LDA run on zinc-blende CdS (space group F4̄3m, cubic) finished: conventional cell volume = 190.7 Å³, number of atoms in the cell = 8
r2SCAN run on Ga₃InP₂Sb₂ (space group P4̄m2, tetragonal) finished: cell volume = 205.8 Å³, number of formula units Z = 1
r2SCANh run on Cu3VSe4 (space group P-43m) finished: cell volume (Z = 1) = 175.1 Å³, volume per atom = 21.89 Å³
PET-OMAD-S (machine-learned potential) run on AlBi₂InN₄Sc₈ (space group Imm2, orthorhombic) finished: conventional cell volume = 535.8 Å³, number of formula units Z = 2, volume per atom = 16.74 Å³
r2SCAN run on CaNPd₃ (space group Pm3̄m, cubic) finished: unit cell volume (Z = 1) = 76.95 Å³
HSE06 run on Ag₅CrGa₅Mn₄Te₁₅ (space group Cm, monoclinic) finished: cell volume (Z = 2) = 1885 Å³
PET-OMat-S (machine-learned potential) run on GeIrTi (space group Pnma, orthorhombic) finished: conventional cell volume (12 atoms) = 186.4 Å³
CHGNet 0.3.0+D3(BJ) (machine-learned potential) run on low-temperature CrI₃ finished: cell volume (hexagonal axes) = 795.2 Å³, number of formula units Z = 6
PBEsol run on Ag₅Al₄ (space group Immm, orthorhombic) finished: unit cell volume = 290.3 Å³, number of atoms in the cell = 18
r2SCAN run on Ge₄SiSn₂Zr (space group Pm, monoclinic) finished: unit-cell volume (8 atoms) = 217.6 Å³, volume per atom = 27.21 Å³
r2SCAN run on AlPt₃Si₄Sr₂ (space group P4̄m2, tetragonal) finished: unit cell volume = 184.7 Å³, number of formula units Z = 1, volume per atom = 18.47 Å³
r2SCAN+D4 run on Nb₃Te₂ (space group I4/mmm, tetragonal) finished: cell volume V = 227.9 Å³, number of atoms in the cell = 10
r2SCAN+D4 run on Mg₂O₆SrTe (space group R3̄, rhombohedral) finished: unit cell volume (hexagonal axes) = 377.9 Å³, number of atoms in the cell = 30
r2SCAN run on InAlN2 (space group R3m) finished: unit cell volume (hexagonal axes, 24 atoms) = 310.5 Å³, volume per atom = 12.94 Å³
AM05 run on CdI2-type Cl₂Ti (space group P3̄m1, trigonal) (remark: it relaxed far from the starting structure) finished: cell volume (3 atoms) = 85.95 Å³
HSE06 run on CsKNH5 (space group Cm) finished: volume of the unit cell (16 atoms) = 298.5 Å³, volume per atom = 18.65 Å³